Computed values

ordered LiMg0.5Cd0.5 [Fm-3m]; PBEsol; resistivity of a square wire of width 8 nm at 300 K: 17.3 micro-ohm cm; phonon-limited mass resistivity at 300 K: 27.8 μΩ cm g/cm³
MgNaPt2 [P4/mmm]; PBEsol; resistivity of a square wire of width 8 nm at 300 K: 10.1 micro-ohm cm
BaIn4 [I4/mmm]; PBEsol; resistivity of a square wire of width 8 nm at 300 K: 54.7 micro-ohm cm
CdIn2Lu [P4/mmm]; PBEsol; resistivity of a square wire of width 8 nm at 300 K: 24.4 micro-ohm cm
AuCuPdZn [Pmmm]; PBEsol; resistivity of a square wire of width 8 nm at 300 K: 18.0 micro-ohm cm
LaCo2NiB2 [Cmmm]; PBEsol; resistivity of a square wire of width 8 nm at 300 K: 13.6 micro-ohm cm
CNaO2Ti2 [P-3m1]; PBEsol; resistivity of a square wire of width 8 nm at 300 K: 25.2 micro-ohm cm
CHf2Se MAX phase; PBEsol; resistivity of a square wire of width 8 nm at 300 K: 41.1 micro-ohm cm
Mg2PdPt4Zn3 [Pmmm]; PBEsol; resistivity of a square wire of width 8 nm at 300 K: 12.0 micro-ohm cm
Zr3Pb [Cmcm]; PBEsol; resistivity of a square wire of width 8 nm at 300 K: 67.5 micro-ohm cm
NaGaAl [P4/nmm]; PBEsol; resistivity of a square wire of width 8 nm at 300 K: 24.2 micro-ohm cm
Cu2NaP2 [I4/mmm]; PBEsol; resistivity of a square wire of width 8 nm at 300 K: 25.8 micro-ohm cm